Computed values

formula, symmetry, theory, maximum spin moment within an atomic sphere [Bohr magnetons], splitting between spin-up and spin-down bands averaged over the top 1 eV of filled states [eV], average spin splitting within 1 eV above the conduction band minimum [eV], largest transport spin polarization [%], energy of the lowest competing magnetic order relative to the lowest altermagnetic order [meV per magnetic atom]
Zr3Co2AuAl3 intermetallic, P-62m, DFT (r2SCAN), 1.27, 0.013, 0.013, 0.0, 28